First-principles data

Formula; Symmetry; Theory; Conventional cell volume [Å³]; Number of atoms in the cell
LuErCo2C4; Pmc21; PBE; 165.4; 16